Formula  Case  Functional  Remark  ΔSBH for electrons (doped − undoped) [eV]
Pt in place of Ti at the interface of TiSi(001) on Si(111)  0.49×10¹⁴ per cm²  r2SCAN meta-GGA  another sort of site lies lower; an idealized interface; this method failed its lab check  0.09
interfacial P occupying an Ge-or-Si site in the C49-TiSi<sub>2</sub>(010)/Si<sub>0.5</sub>Ge<sub>0.5</sub>(001) contact  1.62 x 10^14 cm^-2  r2SCAN meta-GGA  an idealized interface; this method failed its lab check  0.07
interfacial Ga on Ge lattice sites at the Al(001)/Ge(001) contact  1.55 x 10^14 cm^-2  HSE06 hybrid DFT  an idealized interface; the same calculation in r2SCAN failed its lab check  0.12
S in place of C at the interface of Mo(110) on 4H-SiC(0001)  0.61×10¹⁴ per cm²  r2SCAN meta-GGA  an idealized interface; this method failed its lab check on Si and Ge  -0.10